First-principles data

We ran r2SCAN+rVV10 on monoclinic K2BeC2O6 (space group C2/c) and found that its K0 is 43 GPa.
When zincblende ZnO (-1.5% uniaxial strain along [111]) is calculated with GGA-PBEsol, the K0 is 150 GPa. Measurements on unstrained ZnO (P63mc) find a bulk modulus of 144 GPa.
When InTe (space group Fm-3m) (at 3 GPa) is calculated with GGA-PBEsol, the K0 is 64 GPa. Experiment gives InTe (6-coordinate, Fm-3m) at ambient pressure a bulk modulus of 69.7 GPa.
When NbMoCo6 (space group P-6m2) is calculated with r²SCAN, the K0 is 277 GPa.
When LaNi2P2 (space group I4/mmm) is calculated with PET-OMAD-S (machine-learned potential), the K0 is 120 GPa.
We ran PET-OMat-S+D3(BJ) (machine-learned potential) on monoclinic Zn4Mg4Te5Se3 (space group Pm) and found that its K0 is 45 GPa.
When RbHTe (space group P-3m1) is calculated with r²SCAN, the K0 is 10 GPa.
When tetragonal HgPt5P (space group P4/mmm) is calculated with r²SCAN, the K0 is 218 GPa.